Formula; Space group; Theory; Sc 3d PDOS per atom integrated over occupied states; Normalized first moment of the occupied Sc 3d projected density of states about EF [eV]; Ru 4d PDOS per atom integrated over occupied states; Normalized first moment of the occupied Ru 4d projected density of states about EF [eV]; Pd 4d PDOS per atom integrated over occupied states; Normalized first moment of the occupied Pd 4d projected density of states about EF [eV]
MgPdRuSc; P4mm; r²SCAN; 1.8; -1.91; 7.8; -1.45; 9.5; -3.18